Computed values

Li2PbF6 in P-31m by optB88-vdW => volume of the unit cell 104.7 Å³, number of atoms in the cell 9, volume per atom 11.63 Å³
KRbSn2O3 in R-3m by LDA => volume of the unit cell (hexagonal axes) 437.1 Å³, number of atoms in the cell 21, volume per atom 20.81 Å³
Y3Ag2Si4 in C2/m by r²SCAN => volume of the unit cell (Z = 2) 363.2 Å³
FeNi in Pmmn by EAM (force field) => volume of the unit cell (4 atoms) 45.08 Å³
CsPt8Si8 in P4/m by r²SCAN => volume of the unit cell 326.1 Å³, number of atoms in the cell 17
IrNi2InB in P4/mmm by HSE06 => volume of the unit cell 62.71 Å³, number of atoms in the cell 5
CaAgGaTe3 in Cm by PBEsol => volume of the unit cell 405.5 Å³, number of atoms in the cell 12
V2MoMn in Pmma by r2SCAN+rVV10 => volume of the unit cell 103.4 Å³, number of formula units Z 2
Sr2AgAuO4 in C2/m by r²SCAN => volume of the unit cell (Z = 2) 251.0 Å³, volume per atom 15.69 Å³
CaAuAs in P-6m2 by r²SCAN => volume of the unit cell 68.35 Å³, number of atoms in the cell 3, volume per atom 22.78 Å³
LuYO3 in P2/m by SevenNet-l3i5 (machine-learned potential) => volume of the unit cell 133.4 Å³, number of formula units Z 2
NaBiF6 in R-3 by PBEsol => volume of the unit cell (hexagonal axes) 396.6 Å³, number of formula units Z 3
Os3IrGaSi3 in R3 by r2SCAN+rVV10 => volume of the unit cell (hexagonal axes) 326.2 Å³, number of formula units Z 3
GaInSb2 in C2/m by PBE => volume of the unit cell 209.1 Å³, number of atoms in the cell 8
SbN in C2/m by r2SCAN+D3(BJ) => volume of the unit cell 245.8 Å³, number of formula units Z 4
Ca2TiSnO6 in P4/mmm by rigid-ion Morse (force field) => volume of the unit cell (Z = 1) 121.9 Å³